Computed values

melt-quenched amorphous (HfO2)0.71(MgO)0.197(Al2O3)0.093 was studied in r²SCAN+rVV10 (remark: a learned potential made the glass; this method failed its lab check; its conductivities tend to be low), where its 100 K thermal conductivity by the Allen-Feldman (AF) method equals 0.379 W/(m·K), its 150 K thermal conductivity by the Allen-Feldman (AF) method equals 0.543 W/(m·K), its 200 K thermal conductivity by the Allen-Feldman (AF) method equals 0.672 W/(m·K), its 250 K thermal conductivity by the Allen-Feldman (AF) method equals 0.768 W/(m·K), its 400 K thermal conductivity by the Allen-Feldman (AF) method equals 0.923 W/(m·K) and its 500 K thermal conductivity by the Allen-Feldman (AF) method equals 0.972 W/(m·K).
Within r²SCAN+rVV10, melt-quenched amorphous Ge34Te23Se43 (at.%) (remark: a learned potential made the glass; this method failed its lab check; its conductivities tend to be low) is found to have a 100 K thermal conductivity by the Allen-Feldman (AF) method of 0.127 W/(m·K), a 150 K thermal conductivity by the Allen-Feldman (AF) method of 0.134 W/(m·K), a 200 K thermal conductivity by the Allen-Feldman (AF) method of 0.137 W/(m·K), a 250 K thermal conductivity by the Allen-Feldman (AF) method of 0.138 W/(m·K), a 400 K thermal conductivity by the Allen-Feldman (AF) method of 0.140 W/(m·K) and a 500 K thermal conductivity by the Allen-Feldman (AF) method of 0.140 W/(m·K).
Within r²SCAN+rVV10, melt-quenched amorphous Ge40Te53S7 (at.%) (remark: a learned potential made the glass; this method failed its lab check; its conductivities tend to be low) is found to have a 100 K thermal conductivity by the Allen-Feldman (AF) method of 0.143 W/(m·K), a 150 K thermal conductivity by the Allen-Feldman (AF) method of 0.149 W/(m·K), a 200 K thermal conductivity by the Allen-Feldman (AF) method of 0.151 W/(m·K), a 250 K thermal conductivity by the Allen-Feldman (AF) method of 0.153 W/(m·K), a 400 K thermal conductivity by the Allen-Feldman (AF) method of 0.154 W/(m·K) and a 500 K thermal conductivity by the Allen-Feldman (AF) method of 0.154 W/(m·K).
melt-quenched amorphous In10Si13As6S71 (at.%) was studied in r²SCAN+rVV10 (remark: a learned potential made the glass; this method failed its lab check; its conductivities tend to be low), where its 100 K thermal conductivity by the Allen-Feldman (AF) method equals 0.147 W/(m·K), its 150 K thermal conductivity by the Allen-Feldman (AF) method equals 0.162 W/(m·K), its 200 K thermal conductivity by the Allen-Feldman (AF) method equals 0.170 W/(m·K), its 250 K thermal conductivity by the Allen-Feldman (AF) method equals 0.174 W/(m·K), its 400 K thermal conductivity by the Allen-Feldman (AF) method equals 0.180 W/(m·K) and its 500 K thermal conductivity by the Allen-Feldman (AF) method equals 0.181 W/(m·K).
Within r²SCAN+rVV10, melt-quenched amorphous (La2O3)0.299(SiO2)0.455(TiO2)0.247 (remark: a learned potential made the glass; this method failed its lab check; its conductivities tend to be low) is found to have a 100 K thermal conductivity by the Allen-Feldman (AF) method of 0.370 W/(m·K), a 150 K thermal conductivity by the Allen-Feldman (AF) method of 0.488 W/(m·K), a 200 K thermal conductivity by the Allen-Feldman (AF) method of 0.569 W/(m·K), a 250 K thermal conductivity by the Allen-Feldman (AF) method of 0.626 W/(m·K), a 400 K thermal conductivity by the Allen-Feldman (AF) method of 0.721 W/(m·K) and a 500 K thermal conductivity by the Allen-Feldman (AF) method of 0.752 W/(m·K).
Within r²SCAN+rVV10, melt-quenched amorphous ZrO2–SiO2–TiO2–HfO2 (33 mol% ZrO2, 31 mol% SiO2, 19 mol% TiO2, 17 mol% HfO2) (remark: a learned potential made the glass; this method failed its lab check; its conductivities tend to be low) is found to have a 600 K thermal conductivity by the Allen-Feldman (AF) method of 0.989 W/(m·K).
Within r²SCAN+rVV10, melt-quenched amorphous Ga12Ge11As28Se49 (at.%) (remark: a learned potential made the glass; this method failed its lab check; its conductivities tend to be low) is found to have a 100 K thermal conductivity by the Allen-Feldman (AF) method of 0.159 W/(m·K), a 150 K thermal conductivity by the Allen-Feldman (AF) method of 0.171 W/(m·K), a 200 K thermal conductivity by the Allen-Feldman (AF) method of 0.176 W/(m·K), a 250 K thermal conductivity by the Allen-Feldman (AF) method of 0.179 W/(m·K), a 400 K thermal conductivity by the Allen-Feldman (AF) method of 0.182 W/(m·K) and a 500 K thermal conductivity by the Allen-Feldman (AF) method of 0.183 W/(m·K).
Within r²SCAN+rVV10, amorphous Sb42Te58 (remark: a learned potential made the glass; this method failed its lab check; its conductivities tend to be low) is found to have a 100 K thermal conductivity by the Allen-Feldman (AF) method of 0.153 W/(m·K), a 150 K thermal conductivity by the Allen-Feldman (AF) method of 0.160 W/(m·K), a 200 K thermal conductivity by the Allen-Feldman (AF) method of 0.162 W/(m·K), a 250 K thermal conductivity by the Allen-Feldman (AF) method of 0.163 W/(m·K), a 400 K thermal conductivity by the Allen-Feldman (AF) method of 0.165 W/(m·K) and a 500 K thermal conductivity by the Allen-Feldman (AF) method of 0.165 W/(m·K).
melt-quenched amorphous (SiO2)0.69(MgO)0.31 was studied in r²SCAN+rVV10 (remark: a learned potential made the glass; this method failed its lab check; its conductivities tend to be low), where its 100 K thermal conductivity by the Allen-Feldman (AF) method equals 0.467 W/(m·K), its 150 K thermal conductivity by the Allen-Feldman (AF) method equals 0.659 W/(m·K), its 200 K thermal conductivity by the Allen-Feldman (AF) method equals 0.793 W/(m·K), its 250 K thermal conductivity by the Allen-Feldman (AF) method equals 0.887 W/(m·K), its 400 K thermal conductivity by the Allen-Feldman (AF) method equals 1.05 W/(m·K) and its 500 K thermal conductivity by the Allen-Feldman (AF) method equals 1.11 W/(m·K).
melt-quenched amorphous (HfO2)0.864(Al2O3)0.136 was studied in r²SCAN+rVV10 (remark: a learned potential made the glass; this method failed its lab check; its conductivities tend to be low), where its 600 K thermal conductivity by the Allen-Feldman (AF) method equals 0.998 W/(m·K).
Within r²SCAN+rVV10, melt-quenched amorphous Ta2O5–Nb2O5 (55 mol% Ta2O5, 45 mol% Nb2O5) (remark: a learned potential made the glass; the cells have voids; this method failed its lab check; its conductivities tend to be low) is found to have a 100 K thermal conductivity by the Allen-Feldman (AF) method of 0.342 W/(m·K), a 150 K thermal conductivity by the Allen-Feldman (AF) method of 0.459 W/(m·K), a 200 K thermal conductivity by the Allen-Feldman (AF) method of 0.541 W/(m·K), a 250 K thermal conductivity by the Allen-Feldman (AF) method of 0.601 W/(m·K), a 400 K thermal conductivity by the Allen-Feldman (AF) method of 0.703 W/(m·K) and a 500 K thermal conductivity by the Allen-Feldman (AF) method of 0.737 W/(m·K).
melt-quenched amorphous (HfO2)0.795(Al2O3)0.205 was studied in r²SCAN+rVV10 (remark: a learned potential made the glass; this method failed its lab check; its conductivities tend to be low), where its 600 K thermal conductivity by the Allen-Feldman (AF) method equals 1.04 W/(m·K).
melt-quenched amorphous Ge48As13Te39 (at.%) was studied in r²SCAN+rVV10 (remark: a learned potential made the glass; this method failed its lab check; its conductivities tend to be low), where its 100 K thermal conductivity by the Allen-Feldman (AF) method equals 0.161 W/(m·K), its 150 K thermal conductivity by the Allen-Feldman (AF) method equals 0.170 W/(m·K), its 200 K thermal conductivity by the Allen-Feldman (AF) method equals 0.174 W/(m·K), its 250 K thermal conductivity by the Allen-Feldman (AF) method equals 0.175 W/(m·K), its 400 K thermal conductivity by the Allen-Feldman (AF) method equals 0.177 W/(m·K) and its 500 K thermal conductivity by the Allen-Feldman (AF) method equals 0.178 W/(m·K).
melt-quenched amorphous Si0.57Ba0.33Al0.1O1.26N0.24 was studied in r²SCAN+rVV10 (remark: a learned potential made the glass; this method failed its lab check; its conductivities tend to be low), where its 100 K thermal conductivity by the Allen-Feldman (AF) method equals 0.309 W/(m·K), its 150 K thermal conductivity by the Allen-Feldman (AF) method equals 0.408 W/(m·K), its 200 K thermal conductivity by the Allen-Feldman (AF) method equals 0.477 W/(m·K), its 250 K thermal conductivity by the Allen-Feldman (AF) method equals 0.527 W/(m·K), its 400 K thermal conductivity by the Allen-Feldman (AF) method equals 0.616 W/(m·K) and its 500 K thermal conductivity by the Allen-Feldman (AF) method equals 0.648 W/(m·K).
Within r²SCAN+rVV10, amorphous Ga79Si21 oxide (remark: a learned potential made the glass; this method failed its lab check; its conductivities tend to be low) is found to have a 600 K thermal conductivity by the Allen-Feldman (AF) method of 0.870 W/(m·K).
melt-quenched amorphous (SiO2)0.876(La2O3)0.124 was studied in r²SCAN+rVV10 (remark: a learned potential made the glass; this method failed its lab check; its conductivities tend to be low), where its 100 K thermal conductivity by the Allen-Feldman (AF) method equals 0.358 W/(m·K), its 150 K thermal conductivity by the Allen-Feldman (AF) method equals 0.487 W/(m·K), its 200 K thermal conductivity by the Allen-Feldman (AF) method equals 0.580 W/(m·K), its 250 K thermal conductivity by the Allen-Feldman (AF) method equals 0.647 W/(m·K), its 400 K thermal conductivity by the Allen-Feldman (AF) method equals 0.770 W/(m·K) and its 500 K thermal conductivity by the Allen-Feldman (AF) method equals 0.815 W/(m·K).
Within r²SCAN+rVV10, melt-quenched amorphous C51H49 (ρ = 1.626 g/cm³) (remark: a learned potential made the glass; this method failed its lab check; its conductivities tend to be low) is found to have a 100 K thermal conductivity by the Allen-Feldman (AF) method of 0.365 W/(m·K), a 150 K thermal conductivity by the Allen-Feldman (AF) method of 0.522 W/(m·K), a 200 K thermal conductivity by the Allen-Feldman (AF) method of 0.645 W/(m·K), a 250 K thermal conductivity by the Allen-Feldman (AF) method of 0.744 W/(m·K), a 400 K thermal conductivity by the Allen-Feldman (AF) method of 0.950 W/(m·K) and a 500 K thermal conductivity by the Allen-Feldman (AF) method of 1.04 W/(m·K).
melt-quenched amorphous (GeO2)0.737(Nb2O5)0.17(TiO2)0.094 was studied in r²SCAN+rVV10 (remark: a learned potential made the glass; the cells have voids; this method failed its lab check; its conductivities tend to be low), where its 100 K thermal conductivity by the Allen-Feldman (AF) method equals 0.367 W/(m·K), its 150 K thermal conductivity by the Allen-Feldman (AF) method equals 0.473 W/(m·K), its 200 K thermal conductivity by the Allen-Feldman (AF) method equals 0.541 W/(m·K), its 250 K thermal conductivity by the Allen-Feldman (AF) method equals 0.589 W/(m·K), its 400 K thermal conductivity by the Allen-Feldman (AF) method equals 0.672 W/(m·K) and its 500 K thermal conductivity by the Allen-Feldman (AF) method equals 0.701 W/(m·K).
Within r²SCAN+rVV10, melt-quenched amorphous (Al2O3)0.408(TiO2)0.592 (remark: a learned potential made the glass; this method failed its lab check; its conductivities tend to be low) is found to have a 600 K thermal conductivity by the Allen-Feldman (AF) method of 1.69 W/(m·K).
amorphous Si73Al17Ge10 oxide was studied in r²SCAN+rVV10 (remark: a learned potential made the glass; the cells have voids; this method failed its lab check; its conductivities tend to be low), where its 100 K thermal conductivity by the Allen-Feldman (AF) method equals 0.441 W/(m·K), its 150 K thermal conductivity by the Allen-Feldman (AF) method equals 0.607 W/(m·K), its 200 K thermal conductivity by the Allen-Feldman (AF) method equals 0.720 W/(m·K), its 250 K thermal conductivity by the Allen-Feldman (AF) method equals 0.801 W/(m·K), its 400 K thermal conductivity by the Allen-Feldman (AF) method equals 0.945 W/(m·K) and its 500 K thermal conductivity by the Allen-Feldman (AF) method equals 0.997 W/(m·K).
Within r²SCAN+rVV10, melt-quenched amorphous Se80Ge20 (remark: a learned potential made the glass; this method failed its lab check; its conductivities tend to be low) is found to have a 100 K thermal conductivity by the Allen-Feldman (AF) method of 0.119 W/(m·K), a 150 K thermal conductivity by the Allen-Feldman (AF) method of 0.126 W/(m·K), a 200 K thermal conductivity by the Allen-Feldman (AF) method of 0.129 W/(m·K), a 250 K thermal conductivity by the Allen-Feldman (AF) method of 0.131 W/(m·K), a 400 K thermal conductivity by the Allen-Feldman (AF) method of 0.133 W/(m·K) and a 500 K thermal conductivity by the Allen-Feldman (AF) method of 0.134 W/(m·K).
Within r²SCAN+rVV10, melt-quenched amorphous (SiO2)0.63(SrO)0.265(Al2O3)0.105 (remark: a learned potential made the glass; this method failed its lab check; its conductivities tend to be low) is found to have a 100 K thermal conductivity by the Allen-Feldman (AF) method of 0.398 W/(m·K), a 150 K thermal conductivity by the Allen-Feldman (AF) method of 0.534 W/(m·K), a 200 K thermal conductivity by the Allen-Feldman (AF) method of 0.628 W/(m·K), a 250 K thermal conductivity by the Allen-Feldman (AF) method of 0.696 W/(m·K), a 400 K thermal conductivity by the Allen-Feldman (AF) method of 0.816 W/(m·K) and a 500 K thermal conductivity by the Allen-Feldman (AF) method of 0.859 W/(m·K).
melt-quenched amorphous (SiO2)0.734(Al2O3)0.203(B2O3)0.063 was studied in r²SCAN+rVV10 (remark: a learned potential made the glass; this method failed its lab check; its conductivities tend to be low), where its 100 K thermal conductivity by the Allen-Feldman (AF) method equals 0.447 W/(m·K), its 150 K thermal conductivity by the Allen-Feldman (AF) method equals 0.631 W/(m·K), its 200 K thermal conductivity by the Allen-Feldman (AF) method equals 0.762 W/(m·K), its 250 K thermal conductivity by the Allen-Feldman (AF) method equals 0.858 W/(m·K), its 400 K thermal conductivity by the Allen-Feldman (AF) method equals 1.03 W/(m·K) and its 500 K thermal conductivity by the Allen-Feldman (AF) method equals 1.09 W/(m·K).
melt-quenched amorphous (Ta2O5)0.333(TiO2)0.667 was studied in r²SCAN+rVV10 (remark: a learned potential made the glass; this method failed its lab check; its conductivities tend to be low), where its 100 K thermal conductivity by the Allen-Feldman (AF) method equals 0.400 W/(m·K), its 150 K thermal conductivity by the Allen-Feldman (AF) method equals 0.564 W/(m·K), its 200 K thermal conductivity by the Allen-Feldman (AF) method equals 0.685 W/(m·K), its 250 K thermal conductivity by the Allen-Feldman (AF) method equals 0.775 W/(m·K), its 400 K thermal conductivity by the Allen-Feldman (AF) method equals 0.926 W/(m·K) and its 500 K thermal conductivity by the Allen-Feldman (AF) method equals 0.975 W/(m·K).
amorphous Si oxynitride with 76% N was studied in r²SCAN+rVV10 (remark: a learned potential made the glass; this method failed its lab check; its conductivities tend to be low), where its 100 K thermal conductivity by the Allen-Feldman (AF) method equals 0.484 W/(m·K), its 150 K thermal conductivity by the Allen-Feldman (AF) method equals 0.787 W/(m·K), its 200 K thermal conductivity by the Allen-Feldman (AF) method equals 1.02 W/(m·K), its 250 K thermal conductivity by the Allen-Feldman (AF) method equals 1.21 W/(m·K), its 400 K thermal conductivity by the Allen-Feldman (AF) method equals 1.53 W/(m·K) and its 500 K thermal conductivity by the Allen-Feldman (AF) method equals 1.64 W/(m·K).
melt-quenched amorphous (Ga2O3)0.524(ZnO)0.286(In2O3)0.063(SnO2)0.127 was studied in r²SCAN+rVV10 (remark: a learned potential made the glass; this method failed its lab check; its conductivities tend to be low), where its 100 K thermal conductivity by the Allen-Feldman (AF) method equals 0.465 W/(m·K), its 150 K thermal conductivity by the Allen-Feldman (AF) method equals 0.613 W/(m·K), its 200 K thermal conductivity by the Allen-Feldman (AF) method equals 0.712 W/(m·K), its 250 K thermal conductivity by the Allen-Feldman (AF) method equals 0.780 W/(m·K), its 400 K thermal conductivity by the Allen-Feldman (AF) method equals 0.887 W/(m·K) and its 500 K thermal conductivity by the Allen-Feldman (AF) method equals 0.920 W/(m·K).
melt-quenched amorphous Si0.8Al0.2O0.8N0.74 was studied in r²SCAN+rVV10 (remark: a learned potential made the glass; this method failed its lab check; its conductivities tend to be low), where its 100 K thermal conductivity by the Allen-Feldman (AF) method equals 0.468 W/(m·K), its 150 K thermal conductivity by the Allen-Feldman (AF) method equals 0.728 W/(m·K), its 200 K thermal conductivity by the Allen-Feldman (AF) method equals 0.925 W/(m·K), its 250 K thermal conductivity by the Allen-Feldman (AF) method equals 1.07 W/(m·K), its 400 K thermal conductivity by the Allen-Feldman (AF) method equals 1.33 W/(m·K) and its 500 K thermal conductivity by the Allen-Feldman (AF) method equals 1.42 W/(m·K).
Within r²SCAN+rVV10, melt-quenched amorphous (Al2O3)0.397(Lu2O3)0.328(HfO2)0.276 (remark: a learned potential made the glass; this method failed its lab check; its conductivities tend to be low) is found to have a 100 K thermal conductivity by the Allen-Feldman (AF) method of 0.346 W/(m·K), a 150 K thermal conductivity by the Allen-Feldman (AF) method of 0.488 W/(m·K), a 200 K thermal conductivity by the Allen-Feldman (AF) method of 0.599 W/(m·K), a 250 K thermal conductivity by the Allen-Feldman (AF) method of 0.682 W/(m·K), a 400 K thermal conductivity by the Allen-Feldman (AF) method of 0.823 W/(m·K) and a 500 K thermal conductivity by the Allen-Feldman (AF) method of 0.868 W/(m·K).
melt-quenched amorphous Si48Te23Se29 (at.%) was studied in r²SCAN+rVV10 (remark: a learned potential made the glass; this method failed its lab check; its conductivities tend to be low), where its 600 K thermal conductivity by the Allen-Feldman (AF) method equals 0.167 W/(m·K).
amorphous Zr37La31Al25Nb7 oxide was studied in r²SCAN+rVV10 (remark: a learned potential made the glass; this method failed its lab check; its conductivities tend to be low), where its 600 K thermal conductivity by the Allen-Feldman (AF) method equals 0.980 W/(m·K).
melt-quenched amorphous Hf0.5Mg0.26Al0.24O0.65N0.65 was studied in r²SCAN+rVV10 (remark: a learned potential made the glass; this method failed its lab check; its conductivities tend to be low), where its 100 K thermal conductivity by the Allen-Feldman (AF) method equals 0.363 W/(m·K), its 150 K thermal conductivity by the Allen-Feldman (AF) method equals 0.517 W/(m·K), its 200 K thermal conductivity by the Allen-Feldman (AF) method equals 0.638 W/(m·K), its 250 K thermal conductivity by the Allen-Feldman (AF) method equals 0.729 W/(m·K), its 400 K thermal conductivity by the Allen-Feldman (AF) method equals 0.881 W/(m·K) and its 500 K thermal conductivity by the Allen-Feldman (AF) method equals 0.929 W/(m·K).
amorphous Si59Ca18P17Al6 oxide was studied in r²SCAN+rVV10 (remark: a learned potential made the glass; this method failed its lab check; its conductivities tend to be low), where its 600 K thermal conductivity by the Allen-Feldman (AF) method equals 0.935 W/(m·K).